Simulation summary

r²SCAN gives In2RuO6 (P212121) (remark: the magnetic order is undecided) a magnetic moment of 2.00 μB/formula unit.